Pt2CuIn [P4/mmm]
functional: PBEsol
conventional cell volume (Z = 1): 60.69 Å³
volume per atom: 15.17 Å³

Ca₂LuGeN [#123]
functional: BLYP
conventional cell volume (Z = 1): 108.4 Å³

Ni3In [Pm-3m]
functional: PET-OMat-S (machine-learned potential)
conventional cell volume: 51.99 Å³
number of formula units Z: 1

La₃LuCo₄Sn₂ [#38]
functional: BEEF-vdW
remark: doubtful
conventional cell volume (20 atoms): 437.8 Å³

In2AlAs3 [Imm2]
functional: PET-MAD-S 1.6 (machine-learned potential)
conventional cell volume: 317.0 Å³
number of formula units Z: 2
volume per atom: 26.41 Å³

Fe₅Al₄Si [#166]
functional: revTPSS
conventional cell volume (hexagonal axes): 334.5 Å³
number of formula units Z: 3
volume per atom: 11.15 Å³

Y₂CoCu₃Ga₄ [#115]
functional: r2SCAN
conventional cell volume (10 atoms): 166.9 Å³

AgInBi2 [Immm]
functional: PET-OMAD-S (machine-learned potential)
conventional cell volume (8 atoms): 215.0 Å³